First-principles data

Crystal & Space group & Functional & Remark & Energy of mixing from CrGa4 and CrAl4 in the Im-3m structure [meV/atom] \\
\hline
CrAl3Ga & R-3m & SCAN & doubtful: the cell and its end members may not have kept one structure & -1.812 \\